Formula, Symmetry, Functional, Result
cupric chromite (CuCr₂O₄), Fd3̄m, PBE+U, cell volume V 604.2 Å³; number of formula units Z 8
Sc₃HfGa₂C₂, P3m1, SevenNet-l3i5 (machine-learned potential), cell volume V 136.7 Å³; number of formula units Z 1
Na2Si, Fd-3m, r2SCAN meta-GGA, cell volume V (96 atoms) 2647 Å³; volume per atom 27.57 Å³
CdSiBr₆, R3̄, SG4, "cell volume V (hexagonal axes, Z = 3) 637.8 Å³"
TiTaN, P4/mmm, PET-OMat-S (machine-learned potential), cell volume V 38.40 Å³; number of atoms in the cell 3
Ti₃CrO, Pm3̄m, r2SCAN meta-GGA, cell volume V (5 atoms) 69.50 Å³; volume per atom 13.90 Å³
cupric metaphosphate (CuP₂O₆), C2/c, r2SCAN+U+rVV10, cell volume V (72 atoms) 838.1 Å³; volume per atom 11.64 Å³
ScLa₂Ga₃, P4/mmm, r2SCAN meta-GGA, cell volume V (Z = 1) 143.6 Å³
ZnP4, P21/c, SevenNet-l3i5 (machine-learned potential), cell volume V (Z = 2) 186.4 Å³
Y2In2AlN5, R-3m, r2SCAN meta-GGA, cell volume V (hexagonal axes) 376.4 Å³; number of atoms in the cell 30
Zn₄GaSbTe₄, R3m, HSE06+D3, cell volume V (hexagonal axes) 829.2 Å³; number of atoms in the cell 30
B1 zinc monoselenide, -, rSCAN, cell volume V (Z = 4) 150.2 Å³; volume per atom 18.77 Å³
CuGaTi2Se6, P4/mmm, MACE-MPA-0 (machine-learned potential), cell volume V (10 atoms) 237.6 Å³
NbMo5Si2, P-4m2, r2SCAN meta-GGA, cell volume V (8 atoms) 118.9 Å³
Sc₇Rh₂Te₂, Imm2, r2SCAN meta-GGA, cell volume V (Z = 2) 484.9 Å³
TlAcThN2, I4mm, r2SCAN meta-GGA, cell volume V (10 atoms) 246.5 Å³
HgInAlS₄, I4̄, HSE06 hybrid DFT, cell volume V 348.7 Å³; number of formula units Z 2
Cu₂BiScSe₄, Amm2, r2SCAN meta-GGA, cell volume V 402.4 Å³; number of atoms in the cell 16
Pb₂HfNbO₆, P4/mmm, CHGNet 0.3.0 (machine-learned potential), cell volume V 141.2 Å³; number of formula units Z 1; volume per atom 14.12 Å³
Ti₂P₃I₃, Pm, r2SCAN+D3(BJ), cell volume V (8 atoms) 208.3 Å³; volume per atom 26.04 Å³
perovskite magnesium metagermanate, -, DFT-LDA, cell volume V 180.3 Å³; number of formula units Z 4; volume per atom 9.015 Å³
LaCoGe3, I4mm, vdW-DF-cx, cell volume V 182.0 Å³; number of formula units Z 2
CsRbTlInO₄, P2/m, r2SCAN meta-GGA, cell volume V (8 atoms) 135.1 Å³
B4AsN3, P-43m, MACE-MPA-0 (machine-learned potential), cell volume V (8 atoms) 63.24 Å³